Rh2La6O (P21/c) | DFT-r2SCAN | site-resolved magnetic moment (Rh): 0.03 μ_B
NiPtIrO6 (P-31c) | r2SCAN+U | site-resolved magnetic moment (Ni): -1.65 μ_B | site-resolved magnetic moment (Pt): 0.12 μ_B | site-resolved magnetic moment (Ir): 0.94 μ_B | site-resolved magnetic moment (O): 0.18 μ_B
AlSr3 (Cmcm) | DFT-r2SCAN | site-resolved magnetic moment (Al): 0.12 μ_B